[r2SCAN+rVV10, harmonic, at constant volume] MgBeTe2 [I-42d]: Cv (r2SCAN, harmonic, T = 298 K) = 88.8 J/(mol K)
[r2SCAN meta-GGA] Hf2Nb2Al3 [P6/mmm]: hull distance = 0.0 meV/atom, E_coh = 5.66 eV per atom, density of states at the Fermi energy = 0.44 per eV per atom, γ_bare = 7.21 mJ/(mol K²), calculated density = 8.32 g/cm3, ΔEf with SOC = -0.464 eV per atom
[r2SCAN meta-GGA] SmTiGe [P4/nmm]: hull distance = 8 meV/atom, density of states at the Fermi energy = 0.61 per eV per atom, γ_bare = 4.29 mJ/(mol K²), calculated density = 6.81 g/cm3, net magnetic moment excluding 4f moments = 1.46 μB per formula unit
[r2SCAN+rVV10] Hg2Ga2I7 [P1]: hull distance = 82 meV/atom, E_coh = 1.99 eV per atom, density of states at the Fermi energy = 0.22 per eV per atom, γ_bare = 5.6 mJ/(mol K²), calculated density = 5.54 g/cm3, ΔEf with SOC = -0.356 eV per atom